Simulation summary

Ba₃Hf₂TiO₉ (P3̄m1) by SevenNet-0 (machine-learned potential) => cell volume V 213.6 Å³, number of formula units Z 1, volume per atom 14.24 Å³
La₂GaSn₂ (C2/m) by r2SCAN => unit cell volume (Z = 4) 587.6 Å³
ScGa₃O₆ (R3) by GFN1-xTB (tight binding) => conventional cell volume (hexagonal axes) 302.3 Å³, number of atoms in the cell 30
CrFeRhGe (F4̄3m) by PBEsol => cell volume 198.0 Å³, number of atoms in the cell 16
BaMn₃S₄ (P3₁21) by HSE06 => cell volume V (24 atoms) 595.0 Å³
TiNb2GaC2 (P63/mmc) by r2SCAN => unit cell volume (12 atoms) 155.8 Å³
hcp aluminum (P6₃/mmc) by PBE => unit cell volume (2 atoms) 33.16 Å³
ordered InSb₀.₅P₀.₅ (P4̄m2) by PBE+D3(BJ) => unit cell volume (4 atoms) 120.6 Å³, volume per atom 30.14 Å³
TiSi4C5 (P3m1) by PBEsol => unit cell volume 108.2 Å³, number of atoms in the cell 10
SnSi₃ (R3̄m) by r2SCAN => unit cell volume (hexagonal axes) 297.7 Å³, number of formula units Z 3, volume per atom 24.81 Å³
K₃NaS₂ (P4₂/mcm) by r2SCAN+rVV10 => volume of the unit cell 366.1 Å³, number of formula units Z 2
Cd2SSe (Pmmn) by r2SCAN+D3(BJ)-ATM => cell volume (8 atoms) 170.7 Å³
L12 VRh₃ by r2SCAN+rVV10 => unit cell volume 53.58 Å³, number of atoms in the cell 4
VZn₂In (P4/mmm) by r2SCAN => unit cell volume 63.84 Å³, number of atoms in the cell 4
ErCoSi (Pnma) by r2SCAN => unit cell volume 194.4 Å³, number of formula units Z 4
K₃IrCl₆ (R3̄) by r2SCAN => volume of the conventional unit cell (hexagonal axes, Z = 6) 1806 Å³
Zn3P2S8 (P-4n2) by AM05 => volume of the unit cell 552.5 Å³, number of atoms in the cell 26
SnReS₄ (P6̄m2) by PBE+D3(BJ) => cell volume V 117.7 Å³, number of formula units Z 1
InSeS (C2/m) by r2SCAN+D3(BJ) => conventional cell volume (Z = 4) 279.2 Å³, volume per atom 23.27 Å³
CS2 (P42/mnm) by r2SCAN+rVV10 => conventional cell volume (Z = 2) 156.8 Å³, volume per atom 26.12 Å³
K2Mg3Te4 (P1) by r2SCAN+rVV10 => cell volume (18 atoms) 617.2 Å³
MgSc₇ (P6̄m2) by r2SCAN+rVV10 => volume of the unit cell (8 atoms) 196.2 Å³, volume per atom 24.52 Å³
TlOsO₄ (I4₁/amd) by r2SCAN => cell volume V (Z = 4) 450.0 Å³
LiB₂C₅N (Pnma) by SCAN => unit cell volume 316.1 Å³, number of atoms in the cell 36